First-principles data

We ran r2SCANh on Cu12Hg5BeSn6Se18S6 (P1) and found that its net moment per formula unit is 0.00 μB.
When BiMnTe₃ (#12) is calculated with DFT-LDA, the net moment per formula unit is 0.00 μB.
We ran r²SCAN on TiTaB₄ (#63) and found that its net moment per formula unit is 0.00 μB.
When BiMg₂O₄ (#12) is calculated with r²SCAN, the net moment per formula unit is 0.00 μB.
When Mn₂CrGaO₆ (#146) is calculated with DFT-LDA (remark: another spin order may be lower), the net moment per formula unit is 4.75 μB.
When CaIr₅ (#191) is calculated with r²SCAN, the net moment per formula unit is 0.49 μB.
We ran r2SCAN+rVV10 on ScIn₂Te₄ (#166) and found that its net moment per formula unit is 0.00 μB.
We ran r²SCAN on SmAl₄C₃N (#8) (remark: 4f moments left out) and found that its net moment per formula unit is 0.00 μB.
We ran WC on BaMn₂Sb₂ (#139) (remark: not the ground state) and found that its net moment per formula unit is 7.01 μB.
When Pt₄Ga₃Ge₄ (#186) is calculated with r²SCAN, the net moment per formula unit is 0.00 μB.
We ran r2SCAN+rVV10 on LiBeN (P21/c) and found that its net moment per formula unit is 0.00 μB.
We ran r²SCAN on KAuSe₂ (#47) and found that its net moment per formula unit is 0.00 μB.
When InMoF₆ (#12) is calculated with r2SCAN+U+rVV10, the net moment per formula unit is 0.00 μB.
We ran r²SCAN on Bi₂Mo₃O₁₂ (#60) and found that its net moment per formula unit is 0.00 μB.
We ran r2SCAN+rVV10 on MnZn₂N₃ (#36) (remark: not the ground state) and found that its net moment per formula unit is 2.00 μB.
When La₂SnO₄ (#14) is calculated with r2SCAN+rVV10, the net moment per formula unit is 0.00 μB.